| compound | method | remark | result |
|---|---|---|---|
| fcc Pd(100) on top of cubic Sc₂O₃(110) | r²SCAN+rVV10 | this method failed a lab check: work of separation | work of separation W_sep 1.46 J/m2 |
| Pt(001) on BeO(11−20) (wurtzite structure) | r²SCAN+rVV10 | this method failed a lab check: a work of adhesion's change between two substrates | work of separation W_sep 0.810 J/m2; effective work of adhesion min(W_sep, 2γ_metal) 0.812 J/m2; angle of contact 132 deg |
| hexagonal MgB₂(0001) on top of tetragonal MnF₂(100) | r²SCAN+rVV10 | this method failed a lab check: work of separation | work of separation W_sep 1.39 J/m2 |
| orthorhombic ScAlO₃(100) on top of cubic GaAs(110) | r²SCAN+rVV10 | - | work of separation W_sep 0.518 J/m2; d_min (film–substrate) 2.00 Å; interfacial dipole -0.861 eV |